* cubic InPd (Pm-3m), biaxially strained by -1% in the (111) plane: PET-MAD-S 1.6 (machine-learned potential) energy relative to the unstrained cell 2.309 meV/atom, mean in-plane stress, positive in tension -2.090 GPa
* orthorhombic PuNa3O4 (Fmmm): PBE0 net moment 0.38 μB per atom
* hexagonal TiTaWC3 (P-6): DFT (r2SCAN) lowest optical phonon at the zone centre (negative if imaginary) 73.75 cm⁻¹
* rhombohedral Co3Fe3Si2 (R3m): DFT (r2SCAN) spin polarisation of the current, negative for the minority spin 100 %, lowest plasma frequency of any direction 4.64 eV, highest plasma frequency of any direction 5.34 eV, resistivity times mean free path 15.1 10⁻¹⁶ Ω m², resistivity times mean free path, along the best axis 13.9 10⁻¹⁶ Ω m², resistivity times mean free path, along the worst axis 18.1 10⁻¹⁶ Ω m²
* cubic Bi5Gd3O12 (I-43m): r²SCAN and HSE06 strongest infrared line 400 cm-1, strongest infrared line's intensity 5864 km/mol, total infrared intensity 17883 km/mol, highest polar longitudinal frequency 647 cm-1
* cubic Ta2ZnN4 (Fd-3m): DFT (PBEsol) lowest optical phonon at the zone centre (negative if imaginary) -149.2 cm⁻¹
* hexagonal Zn6Zr2Mg (P6/mmm): DFT (r2SCAN) quadrupole coupling size (Zr) 39.3 MHz, highest NQR line (Zr) 11.8 MHz, field gradient Vzz (Zn) -6.62 ×10²¹ V/m², field gradient's asymmetry (Zn) 0.48, quadrupole coupling size (Zn) 19.5 MHz, highest NQR line (Zn) 5.62 MHz
* tetragonal MoNb4Si3 (I4/mcm): DFT (r2SCAN) interband ε2 (3 eV) 17, interband ε2 (5 eV) 12
* orthorhombic Al4SrTe7 (Pmn2_1): r²SCAN+rVV10 shifted to the HSE06 gap computed onset above band gap 0.40 eV, onset of direct absorption at 10 per μm 3.26 eV, direct absorption at 589 nm 0.00 per μm, efficiency of an ideal solar cell 0.5 μm thick by direct absorption 7.9 %
* monoclinic GaInTe3 (Cc): r²SCAN+rVV10 bulk modulus 28 GPa
* triclinic Sn3In4O12 (P1): DFT (r2SCAN) (remark: signs depend on the cell's orientation) second-harmonic coefficient (d33) 0.36 pm/V, second-harmonic coefficient (d16) 0.31 pm/V, second-harmonic coefficient (d11) 0.30 pm/V, second-harmonic coefficient (d12) 0.20 pm/V, second-harmonic coefficient (d14) -0.17 pm/V, second-harmonic coefficient (d13) -0.13 pm/V
* tetragonal ordered Hg0.5Zn0.5S (P-4m2), point defect Cl_S, sublattice concentration 1/16: vdW-DF3-opt1 (remark: doubtful: it includes the strain energy of another functional's geometry) substitution energy 0.29 eV
* RbBiF6 (R-3): DFT (r2SCAN) elastic constant (C11) 38.5 GPa, elastic constant (C12) 11.4 GPa, elastic constant (C13) 4.9 GPa, elastic constant (C33) 36.1 GPa, elastic constant (C44) 5.6 GPa, elastic constant (C14) -0.8 GPa
* tetragonal In2Sc5Sb (I4/mcm): DFT (r2SCAN) (remark: metallic, and in good metals electrons carry most of the heat) bulk over shear modulus 1.91, longitudinal sound speed 4.81 km/s, transverse sound speed 2.67 km/s, mean sound speed 2.98 km/s, Debye temperature 310 K, minimum lattice thermal conductivity 0.69 W/(m K)
* rhombohedral Pu2TeI2 (R-3m): r²SCAN+rVV10 nearest neighbours (Pu–Te) 3.14 Å, nearest neighbours (Pu–I) 3.19 Å
* La3CoIn (C2/m): DFT (r2SCAN) absorption of a small sphere in water (400 to 700 nm) 16 μm²/μm³, absorption of a small sphere in water (700 to 1350 nm) 4.8 μm²/μm³
* orthorhombic NpAc3O7 (Cmcm): r²SCAN+U electrons per atom (filled shells, Np 5f) 3.6, band centre from the valence band top (filled shells, Np 5f) -1.65 eV, electrons per atom (filled shells, O 2p) 4.6, band centre from the valence band top (filled shells, O 2p) -2.73 eV
* Pt: DFT (r2SCAN) root mean square Fermi speed 0.48 ×10⁶ m/s, coupling weighted logarithmic mean phonon energy 9.6 meV, coupling weighted root mean square phonon energy 12 meV, lambda times mean square phonon energy 82 meV², phonon energy below which half of lambda lies 11 meV, highest phonon energy 24 meV
* Ba2RhSn6 (P-3m1): DFT (r2SCAN) computed band gap 0.00 eV
* rhombohedral SnBaSc2O6 (R3): DFT (r2SCAN) volume 13.4 Å³ per atom
* tetragonal Pt2Pd9Ni (P4/mmm): DFT (r2SCAN) field gradient's asymmetry (Ni) 0.00
* HfZr4Se5Te5 (P3m1), +3% uniaxial strain along [1-100], other dimensions held: rev-vdW-DF2 density of states within about 0.4 eV of the Fermi level 0.291 states/eV per atom, energy relative to the unstrained cell 6.069 meV/atom, uniaxial stress, positive in tension 2.351 GPa
* trigonal GaTaTiC (P-3m1): DFT (PBEsol) (remark: without LO-TO splitting) top optical phonon 700 cm⁻¹
* AuCrSe4 (P2/m), at 300 K: DFT (r2SCAN) cubic forces at classical thermal displacements percent of harmonic 17, four phonon percent of heat carrying phonons scattering 6, tunnelling percent of conductivity 0.00
* CaSnSiO5 (C2/c): PBE0 electronic permittivity 3.08
* trigonal Nb2C (P-3m1), dilute As dopant: DFT (r2SCAN) heat of solution of As on C's site 1.33 eV, heat of solution of As on C's site at saturation 3.25 eV, change of volume by one atom of As on C's site 12.3 Å³
* trigonal Al2Ca2Se5 (P-3m1), biaxially strained by +1.5% in the (0001) plane: PBEsol+D3(BJ) lowest optical phonon at the zone centre (negative if imaginary) 36.62 cm⁻¹
* tetragonal ZnGeAs2 (P-4m2), point defect Bi_Ge, sublattice concentration 1/8: DFT (PBEsol) substitution energy 0.92 eV
* orthorhombic V2NbHfC4 (Pmm2): hybrid DFT (HSE06) computed band gap 0.00 eV
* orthorhombic VCuAuAgTe4 (P222): r²SCAN+SOC (remark: doubtful: it includes the strain energy of another functional's geometry) energy of formation -0.24 eV per atom
* chalcopyrite CdSiAs2 (I-42d): DFT (PBEsol) elastic Debye temperature 292.0 K
* RbNaZn2P2 (P-3m1), Rb vacancy, in the growth that favours it most: r²SCAN with HSE06 band edges formation energy with Fermi level at valence band top (charge 0) 0.90 eV, formation energy with Fermi level at valence band top (charge -1) 0.95 eV